Calculated properties

[r2SCAN+rVV10] C19H15NO2 (space group P-1): electron density of states mass = 3.4 m_e, effective density of conduction states at 300 K = 1.6e+20 per cm³, distance to the next conduction band = 0.09 eV, hole mass = 9.7 m_e, hole density of states mass = 7.4 m_e, effective density of valence states at 300 K = 5e+20 per cm³
[r2SCAN+U+rVV10] KNa2VBr6 (space group R3): electron density of states mass = 3.2 m_e, effective density of conduction states at 300 K = 1.4e+20 per cm³, distance to the next conduction band of its spin = 1.32 eV, distance to the conduction bottom of the other spin = 1.26 eV, hole mass = 7.0 m_e, hole density of states mass = 8.2 m_e
[r2SCAN+rVV10] Nb3TeI4Cl3 (space group P3m1, trigonal): electron density of states mass = 5.8 m_e, effective density of conduction states at 300 K = 3.5e+20 per cm³, distance to the next conduction band = 0.63 eV, hole mass = 9.4 m_e, hole density of states mass = 16 m_e, effective density of valence states at 300 K = 1.6e+21 per cm³
[r2SCAN+U+rVV10] CuMnBr3 (space group P21/m): electron density of states mass = 0.34 m_e, effective density of conduction states at 300 K = 5e+18 per cm³, distance to the next conduction band of its spin = 0.20 eV, hole mass = 5.0 m_e, hole density of states mass = 7.9 m_e, effective density of valence states at 300 K = 5.5e+20 per cm³
[r2SCAN+rVV10] (C10H10N2)(C4O4) (space group P-1, triclinic): electron density of states mass = 14 m_e, effective density of conduction states at 300 K = 1.3e+21 per cm³, distance to the next conduction band = 1.27 eV, hole mass = 16 m_e, hole density of states mass = 12 m_e, effective density of valence states at 300 K = 1.1e+21 per cm³
[r2SCAN meta-GGA] potassium europium double molybdate (space group P-1, triclinic): electron density of states mass = 15 m_e, effective density of conduction states at 300 K = 1.4e+21 per cm³, distance to the next conduction band of its spin = 0.00 eV, distance to the conduction bottom of the other spin = 3.36 eV, hole mass = 9.4 m_e, hole density of states mass = 6.4 m_e
[r2SCAN+U] SrCd2MnF8 (space group I-4, tetragonal): electron density of states mass = 0.31 m_e, effective density of conduction states at 300 K = 4.3e+18 per cm³, distance to the next conduction band of its spin = 3.94 eV, distance to the conduction bottom of the other spin = 0.19 eV, hole mass = 31 m_e, hole density of states mass = 12 m_e
[r2SCAN meta-GGA] alpha-Y2TiO5: electron density of states mass = 4.9 m_e, effective density of conduction states at 300 K = 2.7e+20 per cm³, distance to the next conduction band = 0.00 eV, hole mass = 2.0 m_e, hole density of states mass = 6.4 m_e, effective density of valence states at 300 K = 4.1e+20 per cm³
[r2SCAN meta-GGA] Na2ZnPd2O6 (space group C2/m, monoclinic): electron density of states mass = 3.2 m_e, effective density of conduction states at 300 K = 1.5e+20 per cm³, distance to the next conduction band = 0.36 eV, hole mass = 4.1 m_e, hole density of states mass = 7.4 m_e, effective density of valence states at 300 K = 5.1e+20 per cm³
[r2SCAN+rVV10] B18H16S2 (space group P21/c, monoclinic): electron density of states mass = 9.1 m_e, effective density of conduction states at 300 K = 6.9e+20 per cm³, distance to the next conduction band = 0.00 eV, hole mass = 8.8 m_e, hole density of states mass = 10 m_e, effective density of valence states at 300 K = 7.9e+20 per cm³
[r2SCAN+rVV10] RbPuGeSe3 (space group P21/m, monoclinic): electron density of states mass = 1.2 m_e, effective density of conduction states at 300 K = 3.3e+19 per cm³, distance to the next conduction band of its spin = 0.22 eV, distance to the conduction bottom of the other spin = 0.02 eV, hole mass = 5.5 m_e, hole density of states mass = 5.8 m_e
[r2SCAN meta-GGA] lutetium disilicate (space group P21/c, monoclinic): electron density of states mass = 0.47 m_e, effective density of conduction states at 300 K = 8.1e+18 per cm³, distance to the next conduction band = 1.18 eV, hole mass = 2.9 m_e, hole density of states mass = 4.5 m_e, effective density of valence states at 300 K = 2.4e+20 per cm³
[r2SCAN+rVV10] ruthenium tribromide (space group Pmmn, orthorhombic): electron density of states mass = 4.3 m_e, effective density of conduction states at 300 K = 2.2e+20 per cm³, distance to the next conduction band = 0.00 eV, hole mass = 4.3 m_e, hole density of states mass = 9.6 m_e, effective density of valence states at 300 K = 7.4e+20 per cm³
[r2SCAN+rVV10] C15H17O4P (space group P21, monoclinic): electron density of states mass = 4.7 m_e, effective density of conduction states at 300 K = 2.6e+20 per cm³, distance to the next conduction band = 0.00 eV, hole mass = 2.4 m_e, hole density of states mass = 3.6 m_e, effective density of valence states at 300 K = 1.7e+20 per cm³
[r2SCAN meta-GGA] Pb4Sn2Sb2O13 (space group Imm2): electron density of states mass = 0.30 m_e, effective density of conduction states at 300 K = 4.2e+18 per cm³, distance to the next conduction band = 1.37 eV, hole mass = 3.9 m_e, hole density of states mass = 7.2 m_e, effective density of valence states at 300 K = 4.9e+20 per cm³
[r2SCAN+U+rVV10] TlAgMnI4 (space group I-4, tetragonal): electron density of states mass = 0.94 m_e, effective density of conduction states at 300 K = 2.3e+19 per cm³, distance to the next conduction band of its spin = 0.12 eV, hole mass = 4.5 m_e, hole density of states mass = 5.1 m_e, effective density of valence states at 300 K = 2.9e+20 per cm³
[r2SCAN+rVV10] Rb2CoVS4 (space group Fddd): electron density of states mass = 16 m_e, effective density of conduction states at 300 K = 1.5e+21 per cm³, distance to the next conduction band of its spin = 0.00 eV, hole mass = 3.3 m_e, hole density of states mass = 5.2 m_e, effective density of valence states at 300 K = 3e+20 per cm³
[r2SCAN meta-GGA] ilmenite sodium metaantimonate (space group R-3, rhombohedral): electron density of states mass = 0.42 m_e, effective density of conduction states at 300 K = 6.8e+18 per cm³, distance to the next conduction band = 3.19 eV, hole mass = 9.9 m_e, hole density of states mass = 21 m_e, effective density of valence states at 300 K = 2.4e+21 per cm³
[r2SCAN meta-GGA] K3AgNp2O9 (space group P-3m1, trigonal): electron density of states mass = 30 m_e, effective density of conduction states at 300 K = 4.2e+21 per cm³, distance to the next conduction band = 0.00 eV, hole mass = 4.8 m_e, hole density of states mass = 9.6 m_e, effective density of valence states at 300 K = 7.5e+20 per cm³
[r2SCAN meta-GGA] Al5As3S3 (space group Pmm2, orthorhombic): electron density of states mass = 0.44 m_e, effective density of conduction states at 300 K = 7.4e+18 per cm³, distance to the next conduction band = 0.05 eV, hole mass = 0.42 m_e, hole density of states mass = 1.1 m_e, effective density of valence states at 300 K = 2.9e+19 per cm³
[r2SCAN+rVV10] LaAgP2Se6 (space group P-31c, trigonal): electron density of states mass = 3.3 m_e, effective density of conduction states at 300 K = 1.5e+20 per cm³, distance to the next conduction band = 0.00 eV, hole mass = 2.6 m_e, hole density of states mass = 6.6 m_e, effective density of valence states at 300 K = 4.3e+20 per cm³
[r2SCAN+U] NaNiF4 (space group P21/c, monoclinic): electron density of states mass = 15 m_e, effective density of conduction states at 300 K = 1.4e+21 per cm³, distance to the next conduction band of its spin = 0.00 eV, distance to the conduction bottom of the other spin = 1.38 eV, hole mass = 4.9 m_e, hole density of states mass = 4.8 m_e
[r2SCAN+U] manganese(II) tantalate (space group Pbcn, orthorhombic): electron density of states mass = 5.8 m_e, effective density of conduction states at 300 K = 3.5e+20 per cm³, distance to the next conduction band of its spin = 0.00 eV, hole mass = 6.4 m_e, hole density of states mass = 11 m_e, effective density of valence states at 300 K = 9.3e+20 per cm³
[r2SCAN meta-GGA] Na3Sr2PaO6 (space group C2/m, monoclinic): electron density of states mass = 22 m_e, effective density of conduction states at 300 K = 2.5e+21 per cm³, distance to the next conduction band = 0.60 eV, hole mass = 3.9 m_e, hole density of states mass = 9.6 m_e, effective density of valence states at 300 K = 7.4e+20 per cm³
[r2SCAN meta-GGA] SrPuO4 (space group C2/m, monoclinic): electron density of states mass = 3.8 m_e, effective density of conduction states at 300 K = 1.9e+20 per cm³, distance to the next conduction band of its spin = 0.18 eV, distance to the conduction bottom of the other spin = 0.83 eV, hole mass = 1.8 m_e, hole density of states mass = 1.2 m_e
[r2SCAN+U] Pb2MnUO6 (space group C2/m): electron density of states mass = 13 m_e, effective density of conduction states at 300 K = 1.1e+21 per cm³, distance to the next conduction band of its spin = 0.49 eV, distance to the conduction bottom of the other spin = 0.13 eV, hole mass = 2.2 m_e, hole density of states mass = 2.5 m_e
[r2SCAN+rVV10] WMo3Te2Se6 (space group P-6m2, hexagonal): electron density of states mass = 2.7 m_e, effective density of conduction states at 300 K = 1.1e+20 per cm³, distance to the next conduction band = 0.00 eV, hole mass = 0.91 m_e, hole density of states mass = 1.7 m_e, effective density of valence states at 300 K = 5.6e+19 per cm³
[r2SCAN+U] Fr2RbCoF6 (space group Immm, orthorhombic): electron density of states mass = 19 m_e, effective density of conduction states at 300 K = 2.1e+21 per cm³, distance to the next conduction band of its spin = 0.19 eV, hole mass = 11 m_e, hole density of states mass = 8.8 m_e, effective density of valence states at 300 K = 6.6e+20 per cm³
[r2SCAN meta-GGA] alpha-ZnP2O6 (space group C2/c): electron density of states mass = 0.47 m_e, effective density of conduction states at 300 K = 8.2e+18 per cm³, distance to the next conduction band = 1.82 eV, hole mass = 4.7 m_e, hole density of states mass = 7.7 m_e, effective density of valence states at 300 K = 5.3e+20 per cm³